First-principles data

Task: estimate the SevenNet-0 (machine-learned potential) result for Al3Ga2Sb5 (space group R3m).
Answer: volume of the unit cell (hexagonal axes) 905.8 Å³ and number of formula units Z 3

Task: estimate the SOGGA result for CHf4N2 (space group I-4m2).
Answer: volume of the unit cell 184.5 Å³, number of atoms in the cell 14 and volume per atom 13.18 Å³

Task: estimate the PET-OMat-S (machine-learned potential) result for NaGaBi (space group C2/m).
Answer: volume of the unit cell (12 atoms) 359.9 Å³

Task: estimate the SevenNet-l3i5 (machine-learned potential) result for Pb2ZrSnO6 (space group Pmm2).
Answer: volume of the unit cell (Z = 1) 147.5 Å³

Task: estimate the MACE-MPA-0 (machine-learned potential) result for ordered Al1.5Ga0.5O3 (space group R3).
Answer: volume of the unit cell (hexagonal axes, 30 atoms) 270.9 Å³

Q: What does DFT-r2SCAN give for AlCu2Ti (space group P6_3/mmc)?
A: The volume of the unit cell (Z = 2) is 111.0 Å³.

Task: estimate the DFT-r2SCAN result for Cs2F5HgRb (space group I4/mcm).
Answer: volume of the unit cell 825.1 Å³, number of atoms in the cell 36 and volume per atom 22.92 Å³

Q: What does DFT-PBEsol give for CrN6Zr5 (space group C2/m) (remark: not the ground state)?
A: The volume of the unit cell is 271.7 Å³ and the number of atoms in the cell is 24.

Task: estimate the DFT-r2SCAN result for Sr2FeI6 (space group Fm-3m).
Answer: volume of the unit cell 1264 Å³, number of atoms in the cell 36 and volume per atom 35.10 Å³

Task: estimate the DFT-r2SCAN result for Cu3S3SeTa (space group R3m).
Answer: volume of the unit cell (hexagonal axes) 508.7 Å³ and number of formula units Z 3

Task: estimate the DFT-r2SCAN result for CsCl-type MgSc.
Answer: volume of the unit cell 46.46 Å³ and number of formula units Z 1

Q: What does DFT (LDA) give for K2SiF6 (space group Fm-3m)?
A: The volume of the unit cell is 472.0 Å³ and the number of formula units Z is 4.

Q: What does DFT-PBEsol give for CdTe?
A: The volume of the unit cell is 273.7 Å³, the number of formula units Z is 4 and the volume per atom is 34.21 Å³.

Q: What does PET-MAD-S 1.6 (machine-learned potential) give for CdMgO3Zn (space group Imm2)?
A: The volume of the unit cell (12 atoms) is 157.8 Å³.

Q: What does DFT-PBEsol give for Al8PdPt3 (space group Pm-3m)?
A: The volume of the unit cell (Z = 1) is 204.5 Å³.

Q: What does PET-OMAD-S (machine-learned potential) give for Cu4Ti (space group I4/m)?
A: The volume of the unit cell (10 atoms) is 121.4 Å³ and the volume per atom is 12.14 Å³.